First-principles data

With r²SCAN, we obtain for Ba2Pt3CuSi4 (P-4m2) an energy width ΔE of the hyperbolic window of 0.00 eV and a mean ε2 over 800–2500 nm (interband only, no Drude term) of 33.

With r²SCAN, we obtain for Sn8Au2Ag (C2/m, monoclinic) an energy width ΔE of the hyperbolic window of 0.00 eV and a mean ε2 over 800–2500 nm (interband only, no Drude term) of 82.